Task: estimate the PET-MAD-S 1.6 (machine-learned potential) result for In4NP2As (P3m1).
Answer: V/N 24 Å3/atom

Q: What does r²SCAN with HSE06 band edges give for an Al-for-Zn substitution (Al_Zn) in AgZn3GaS5 (P1) (site 1a at 0.5 0.34 1.0)?
A: The E(+/0) - E_VBM is 2.82 eV and the E_CBM - E(+/0) is 0.04 eV.

Q: What does HSE06 with spin–orbit coupling give for the CdTe0.8125Se0.1875/MgTe heterojunction, coherently strained to (001)-oriented CdSe0.0625Te0.9375?
A: The conduction band lineup (MgTe measured from CdTe0.8125Se0.1875) is 1.213 eV, the valence band lineup (CdTe0.8125Se0.1875 measured from MgTe) is 0.601 eV, the theoretical Eg(CdSe0.1875Te0.8125) is 1.146 eV and the theoretical Eg(MgTe) is 2.960 eV.

Q: What does r²SCAN give for SrPd2Zn (R-3m)?
A: The shear modulus is 27.1 GPa, the Young's modulus is 70.5 GPa, the Poisson's ratio is 0.30, the calculated density is 7.00 g/cc, the incompressibility K is 56.6 GPa and the AU is 1.2.